Computed values

Compound & Symmetry & Method & Result \\
\hline
Rb₂LiInF₆ & Fm3̄m, #225 & PET-OMAD-S (machine-learned potential) & softest optical mode frequency at q = 0 (negative if unstable) 86.34 1/cm \\
HfZrCuZn & F4̄3m, #216 & DFT (r2SCAN) & electronic density of states at the Fermi level N(EF) 0.80 per eV per atom \\
Nb₅Si₃ & I4/mcm, #140 & PBEsol+DMFT at 600 K with a fixed double counting & magnetic-ion character at the poorer band edge in DMFT, set to 0 if gapless or if a wide band determines the gap 0.00 % \\
ZnSnPAs & R3m, #160 & DFT (PBEsol) & modulus of rigidity (Hill average) 32.40 GPa; E_VRH 82.82 GPa; elastic modulus C11 120.9 GPa; elastic modulus C12 45.13 GPa; elastic modulus C13 28.90 GPa; elastic modulus C33 113.8 GPa \\